First-principles data

1. Rb6AuBr3Cl2 (C2/m): hybrid DFT (HSE06) calculated band gap 4.1 eV
2. CaPdGaSn (R3m): DFT (r2SCAN) N_3d(EF) of Ca in states/(eV·Ca atom) 0.30, N_4d(EF) of Pd in states/(eV·Pd atom) 0.16, N_4s(EF) of Ga in states/(eV·Ga atom) 0.062, N_4p(EF) of Ga in states/(eV·Ga atom) 0.32, N_5s(EF) of Sn in states/(eV·Sn atom) 0.030, N_5p(EF) of Sn in states/(eV·Sn atom) 0.47
3. Au(SeO3)Cl (P-1), interstitial chlorine (Cl_i): hybrid DFT (HSE06) charge-state transition level (+1/0) referenced to the VBM 1.90 eV, charge-state transition level (+1/0) under the CBM 0.86 eV, charge-state transition level (0/-1) referenced to the VBM 2.37 eV, charge-state transition level (0/-1) under the CBM 0.39 eV
4. Ti6FeIn2 (Amm2): DFT (r2SCAN) Vzz at the Fe nucleus 7.96 ×10²¹ V/m², η of the EFG at Fe 0.01, Vzz at the In nucleus 16.2 ×10²¹ V/m², η of the EFG at In 0.16, abs(CQ) for In 303 MHz, position of the highest-frequency peak in the indium NQR spectrum 50.4 MHz
5. RbCaGaTe3 (Cmcm): r2SCAN+rVV10 formation energy from the elements -1.2 eV per atom
6. Hg2WMoN4 (P-6m2): DFT (r2SCAN) density of states within about 0.2 eV of the Fermi energy 0.404 states/eV per atom
7. RhB (P6_3/mmc): DFT (LDA) frequency of the lowest Γ-point optical mode (negative values denote imaginary frequencies) 217.3 1/cm
8. PdAuIn2 (P-3m1): DFT (LDA) frequency of the lowest Γ-point optical mode (negative values denote imaginary frequencies) 102.5 1/cm
9. hausmannite (Mn3O4): spin-polarised G0W0@HSE06 (with PBEsol+U's spin-orbit coupling added) exchange splitting of the conduction band minimum from G0W0 on top of HSE06 including spin-orbit coupling 0.00 eV, G0W0(HSE06) quasiparticle gap including SOC 3.36 eV, HSE06+G0W0+SOC energy of the lowest empty d level relative to the conduction band minimum 0.00 eV
10. ScZr4Se8 (R-3m): DFT (r2SCAN) volume-specific absorption cross-section σ_abs/V of a small sphere in H₂O (400–700 nm) 16 μm²/μm³, volume-specific absorption cross-section σ_abs/V of a small sphere in H₂O (700–1350 nm) 11 μm²/μm³
11. FeClF6 (P2_1): r2SCAN+U+rVV10 Néel temperature 120 K, TMF 302 K, Curie-Weiss temperature θCW -315 K, magnon bandwidth W 31 meV, spin-wave velocity along the fastest direction 11 km s⁻¹, lowest magnon velocity 0.24 km s⁻¹
12. LaMnTeO6(011) surface (C2/c), terminated by 2 O over 2 O and MnTe, from the bulk band edges: hybrid DFT (HSE06) valence band maximum below the vacuum level 6.8 eV
13. Ga2ZrI6 (R-3): r2SCAN+rVV10 Vzz at the Ga nucleus 0.35 ×10²¹ V/m², η of the EFG at Ga 0.00, abs(CQ) for Ga 1.43 MHz, position of the highest-frequency peak in the gallium NQR spectrum 0.717 MHz, Vzz at the Zr nucleus 0.36 ×10²¹ V/m², η of the EFG at Zr 0.00
14. Be2PoTe(010) surface (Pna2_1): r2SCAN+rVV10 valence band maximum below the vacuum level 5.2 eV
15. BaHfSe3 (Cmcm): r2SCAN + spin-orbit coupling spin splitting ΔEVB 0.00 meV, valence-band spin-splitting coefficient α 0.00 eV Å, CB spin splitting 0.00 meV, linear spin-splitting coefficient of the conduction band 0.00 eV Å
16. InBiSe2 (R3m), R3m order with 55% unlike pairs: DFT (r2SCAN) volumetric mass density 6.647 g/cm3, mean distance to the closest neighbouring atom 2.888 Å, a-axis length 8.399 Å, c 23.64 Å
17. ReSnS2Se2 (P-3m1): mBEEF net spin moment 0.3 μB per atom
18. Rb2InBr5 (I4mm): r2SCAN+rVV10 Rb 4p electron count per atom (filled states) 6.0, occupied Rb 4p band center relative to the valence band maximum -9.55 eV, In 5s electron count per atom (filled states) 0.9, occupied In 5s band center relative to the valence band maximum -5.66 eV, In 5p electron count per atom (filled states) 1.5, Br 4p electron count per atom (filled states) 5.5
19. Ag2GeTe2S (Cmc21): r2SCAN+rVV10 calculated smallest direct gap 0.47 eV, calculated band gap with SOC 0.21 eV
20. FeInF6 (P-31c): r2SCAN+U average Bader charge of Fe 2.18 e, average Bader charge of In 2.25 e, average Bader charge of F -0.74 e
21. MgHgZn4S6 (P3m1): DFT (r2SCAN) a-axis length 3.892 Å, c 19.28 Å
22. ZnSb2F12 (P-1): r2SCAN+rVV10 first-neighbor distance r(Sb–F) 1.85 Å, first-neighbor distance r(Zn–F) 2.02 Å
23. orthorhombic AlGaN2(010) [wurtzite (10-10)] on a 6H SiC(10-10) substrate: r2SCAN+rVV10 smallest cross-interface atomic separation 1.75 Å, interfacial dipole energy -1.28 eV
24. Y5PdAl4(001) surface (P4/mmm), terminated by Al over Y, Al, Y and Pd: DFT (r2SCAN) WF 4.0 eV
25. CeMn2Ge4O12 (P4/nbm), interstitial zinc atom (Zn_i): r2SCAN+U (remark: may include the filling of a band) binding energy of a single interstitial Zn atom 0.57 eV, insertion voltage for a single Zn atom 0.29 V
26. BaMgTl3 (I-4m2): DFT (r2SCAN) frequency of the lowest Γ-point optical mode (negative values denote imaginary frequencies) 13.73 1/cm
27. Ag2ZnSnTe4 (I-4): hybrid DFT (HSE06) κ_lat (a axis, 300 K, HSE06 BTE) 1.94 W/(m K), κ_lat along the b axis at room temperature from the phonon Boltzmann equation in HSE06 1.94 W/(m K), HSE06 lattice thermal conductivity κ_lat in the c direction at room temperature from the phonon Boltzmann equation 1.78 W/(m K), κ-weighted median phonon MFP (HSE06, BTE, 300 K) 118.6 nm, average lattice thermal conductivity without isotope scattering at room temperature from the Boltzmann transport equation using HSE06 1.89 W/(m K), 4-phonon scattering normalised by total scattering for heat-transporting modes at room temperature (phonon Boltzmann equation, HSE06 hybrid DFT) 23.4 %
28. PdSn4P2 (P2/m): r2SCAN+rVV10 single-crystal elastic constant C46 -2.3 GPa
29. ScCrPt6 (P4/mmm): DFT (r2SCAN) abs(CQ) for Cr 5.60 MHz, position of the highest-frequency peak in the chromium NQR spectrum 2.80 MHz
30. Mg(ClO3)2·2H2O (P2_1/c): r2SCAN+rVV10 root-mean-square displacement of Mg along one axis at 298 K 0.117 Å, root-mean-square displacement of H along one axis at 298 K 0.201 Å, root-mean-square displacement of Cl along one axis at 298 K 0.119 Å, root-mean-square displacement of O along one axis at 298 K 0.146 Å
31. MgPdPt4As (P4/mmm): DFT (r2SCAN) reflectivity (450 nm) 64 %, reflectivity (550 nm) 66 %, reflectivity (633 nm) 60 %, reflectivity (650 nm) 59 %
32. Li8PbO6 (R-3), Cr on Li's site: DD-RSH-CAM (remark: further charges may be stable) charge-state transition level (+4/+3) referenced to the VBM 0.32 eV, charge-state transition level (+4/+3) under the CBM 5.53 eV, charge-state transition level (+3/+2) referenced to the VBM 3.62 eV, charge-state transition level (+3/+2) under the CBM 2.24 eV, charge-state transition level (+2/+1) referenced to the VBM 3.71 eV, charge-state transition level (+2/+1) under the CBM 2.14 eV